ZrTa<sub>3</sub>Ga<sub>2</sub> (space group Fmm2)
functional: DFT (r2SCAN)
cell volume V (Z = 4): 419.5 Å³

Cu<sub>2</sub>HfO<sub>4</sub> (space group I4<sub>1</sub>/a)
functional: DFT (r2SCAN)
conventional cell volume: 281.7 Å³
number of formula units Z: 4

LiMn<sub>4</sub>AlAs<sub>4</sub> (space group I-42m)
functional: DFT (r2SCAN)
unit-cell volume: 411.4 Å³
number of atoms in the cell: 20

InAlP<sub>2</sub> (space group P-4m2)
functional: PW91
cell volume V: 93.44 Å³
number of formula units Z: 1

CN (space group Pnnm)
functional: DFT (r2SCAN)
volume of the unit cell (Z = 4): 49.19 Å³

Ti<sub>4</sub>BN<sub>3</sub> (space group Pm-3m)
functional: DFT (r2SCAN)
volume of the unit cell (8 atoms): 78.92 Å³
volume per atom: 9.865 Å³

Pb2SnHgTe4 (space group P2/m, monoclinic)
functional: PET-MAD-S 1.6 (machine-learned potential)
cell volume: 262.4 Å³
number of formula units Z: 1

Cs<sub>2</sub>MoO<sub>2</sub>S<sub>2</sub> (space group C2/c)
functional: DFT (r2SCAN)
unit-cell volume (Z = 4): 815.3 Å³

La<sub>2</sub>SnTe (space group R-3m)
functional: PET-OMat-S (machine-learned potential)
volume of the conventional unit cell (hexagonal axes): 423.1 Å³
number of formula units Z: 3

K2MgC2O6 (space group R-3m)
functional: DFT (r2SCAN)
volume of the unit cell (hexagonal axes, 33 atoms): 394.4 Å³

Fe2Co3 (space group R-3m)
functional: MEAM (force field)
remark: not the ground state
cell volume V (hexagonal axes): 170.2 Å³
number of formula units Z: 3

LaLi (space group Pm-3m)
functional: PET-OMAD-S (machine-learned potential)
volume of the conventional unit cell: 55.71 Å³
number of atoms in the cell: 2

Na<sub>4</sub>Zr<sub>5</sub>S<sub>11</sub> (space group P2/m)
functional: DFT (PBEsol)
unit cell volume (Z = 1): 438.4 Å³

ZrPt<sub>7</sub> (space group Fm-3m)
functional: GFN1-xTB (tight binding)
volume of the unit cell: 582.0 Å³
number of formula units Z: 4
volume per atom: 18.19 Å³

BaAg2Sn2 (space group I4/mmm)
functional: DFT (PBEsol)
volume of the unit cell (10 atoms): 260.0 Å³
volume per atom: 26.00 Å³

AuAl (space group Pm-3m)
functional: MS2
unit cell volume: 31.82 Å³
number of formula units Z: 1
volume per atom: 15.91 Å³

MnVSb<sub>2</sub> (space group P-3m1)
functional: DFT (PBEsol)
unit-cell volume (4 atoms): 76.99 Å³
volume per atom: 19.25 Å³

Bi<sub>2</sub>MnAlO<sub>6</sub> (space group I4/m)
functional: MACE-MPA-0 (machine-learned potential)
volume of the conventional unit cell: 233.3 Å³
number of formula units Z: 2
volume per atom: 11.66 Å³

GeSi<sub>3</sub>O<sub>8</sub> (space group C2)
functional: PET-MAD-S 1.6 (machine-learned potential)
unit cell volume (24 atoms): 345.3 Å³
volume per atom: 14.39 Å³

NaMn<sub>2</sub>SbS (space group P4mm)
functional: DFT (r2SCAN)
unit cell volume: 125.2 Å³
number of atoms in the cell: 5
volume per atom: 25.05 Å³

CaMgF4 (space group P4/mmm)
functional: DFT (PBE)
unit cell volume: 73.26 Å³
number of atoms in the cell: 6

Zr<sub>6</sub>PdGa (space group Pm-3)
functional: MACE-MPA-0 (machine-learned potential)
unit-cell volume (Z = 1): 163.9 Å³

Sr<sub>2</sub>NiRh (space group Amm2)
functional: DFT (r2SCAN)
unit cell volume (8 atoms): 212.3 Å³
volume per atom: 26.54 Å³

CaMg<sub>2</sub>Bi<sub>2</sub> (space group P-3m1)
functional: HSE06+D3
volume of the unit cell: 140.8 Å³
number of formula units Z: 1